Within r2SCAN+U, KMnO8S2 (P-1, no. 2) is found to have an effective electron mass at 7° to the a direction of 4.2 m_0 and an electron effective mass at 16° from the normal to the ac plane of 24 m_0.